{"formula": "β′-NbRu(110) on TiO₂(101) [I4₁/amd]", "xc": "r²SCAN+rVV10", "remark": "this method failed a lab check: work of separation", "W_sep [J/m^2]": 2.34}